DFT results

[r2SCAN+rVV10] SrPdBi (P-6m2): CIE 1976 lightness = 69, colour parameter a* = -8, b* value = -15, CIE 1976 a,b chroma = 18
[DFT (r2SCAN)] TaCrB2 (Amm2): CIE 1976 lightness = 75, colour parameter a* = 0.00, b* value = 4, CIE 1976 a,b chroma = 4
[DFT (r2SCAN)] ZrZn2Ge (I4/mmm): CIE 1976 lightness = 79, colour parameter a* = 0.00, b* value = 2, CIE 1976 a,b chroma = 2
[DFT (r2SCAN)] Sc5Ge2Bi2 (Cmce): CIE 1976 lightness = 72, colour parameter a* = 1, b* value = 2, CIE 1976 a,b chroma = 2
[DFT (r2SCAN)] CaCu2P2 (P4/nmm): CIE 1976 lightness = 63, colour parameter a* = 3, b* value = -6, CIE 1976 a,b chroma = 7
[DFT (r2SCAN)] BaMg3Pt (Pm-3m): CIE 1976 lightness = 74, colour parameter a* = -2, b* value = -5, CIE 1976 a,b chroma = 5
[DFT (r2SCAN)] La3Pd20Ge6 (Fm-3m): CIE 1976 lightness = 73, colour parameter a* = 6, b* value = 0.00, CIE 1976 a,b chroma = 6
[r2SCAN+rVV10] C10H8BrS8 (C2/c): CIE 1976 lightness = 43, colour parameter a* = -3, b* value = -7, CIE 1976 a,b chroma = 8
[DFT (r2SCAN)] Y5Rh4Pd (P4/mmm): CIE 1976 lightness = 73, colour parameter a* = 8, b* value = 13, CIE 1976 a,b chroma = 15
[DFT (r2SCAN)] Ca3Pt4As4 (Pmmm): CIE 1976 lightness = 70, colour parameter a* = 2, b* value = 3, CIE 1976 a,b chroma = 4
[DFT (r2SCAN)] YbPtP (P-6m2): CIE 1976 lightness = 76, colour parameter a* = -2
[DFT (r2SCAN)] Sr3Ni2 (Cmmm): CIE 1976 lightness = 76, colour parameter a* = 0.00, b* value = -2, CIE 1976 a,b chroma = 2